First-principles data

DFT (PBE) run on LiIn3 in P63/mmc finished: unit cell volume = 190.9 Å³, number of formula units Z = 2
PET-OMat-S (machine-learned potential) run on potassium hexafluoronickelate (K₂NiF₆) in Fm3̄m finished: volume of the unit cell (Z = 4) = 561.6 Å³
DFT (PBEsol) run on Y2Mg3Cd5 in Amm2 finished: cell volume V = 474.0 Å³, number of formula units Z = 2
DFT (PBEsol) run on Ir₂TiB₄ in Immm finished: unit cell volume (Z = 2) = 131.2 Å³
DFT (r2SCAN) run on Al₁₇HfCa₄₈ in P1̄ finished: cell volume (Z = 1) = 2136 Å³, volume per atom = 32.37 Å³
DFT (r2SCAN) run on fluorite-type SrCl2 in Fm-3m finished: cell volume (12 atoms) = 342.1 Å³
DFT (r2SCAN) run on AgMgLa₄ in P4/mmm finished: cell volume V (6 atoms) = 195.1 Å³
DFT (PBE) run on lithium gallium sulfide (LiGaS₂) in Pna2₁ finished: volume of the conventional unit cell (Z = 4) = 329.0 Å³
DFT (r2SCAN) run on Ti₄O in Pm3̄m finished: cell volume (Z = 1) = 71.30 Å³, volume per atom = 14.26 Å³
DFT (PBE) run on Al₁₂As₉Sb₂P in Pm finished: unit cell volume = 582.5 Å³, number of atoms in the cell = 24, volume per atom = 24.27 Å³
DFT (PBEsol) run on InNiRhCd in F4̄3m finished: cell volume V = 246.8 Å³, number of formula units Z = 4
BEEF-vdW run on Cd₄Au in I4/m finished: unit cell volume = 221.5 Å³, number of atoms in the cell = 10, volume per atom = 22.15 Å³
DFT (r2SCAN) run on Al₃NiPtCo in P4mm finished: unit cell volume = 74.71 Å³, number of atoms in the cell = 6
DFT (r2SCAN) run on Sn₂CuPtY in I4̄m2 finished: conventional cell volume = 213.1 Å³, number of atoms in the cell = 10
MACE-MPA-0 (machine-learned potential) run on palladium ditelluride (PdTe₂) in Pnnm finished: volume of the conventional unit cell (6 atoms) = 157.2 Å³
PET-OMAD-S (machine-learned potential) run on AlGaIn₂As₄ in I4̄ finished: unit-cell volume = 405.8 Å³, number of formula units Z = 2
DFT (PBEsol) run on Ta2NbC3 in Cmmm finished: unit cell volume (24 atoms) = 263.5 Å³
DFT (PBEsol) run on ScLiK₂Br₆ in P4/mcc finished: unit cell volume (Z = 2) = 578.8 Å³, volume per atom = 28.94 Å³
vdW-DF2 run on SiC2N4 in Pn-3m finished: unit cell volume = 299.3 Å³, number of atoms in the cell = 14, volume per atom = 21.38 Å³
r2SCAN+rVV10 run on NaLi2Bi in Fm-3m finished: cell volume = 332.3 Å³, number of formula units Z = 4
DFT (r2SCAN) run on Mg₂Cu₂O₃ in Cmm2 finished: cell volume = 3086 Å³, number of atoms in the cell = 308
DFT-LDA run on Ba₂GeTe₃ in P3̄m1 finished: conventional cell volume = 211.4 Å³, number of formula units Z = 1
DFT (r2SCAN) run on Ba₂B₆O₁₁ in Pnn2 finished: unit-cell volume (38 atoms) = 444.2 Å³
PET-OMAD-S (machine-learned potential) run on ZnMg₄SeTe₄ in I4̄m2 finished: unit cell volume (20 atoms) = 614.2 Å³, volume per atom = 30.71 Å³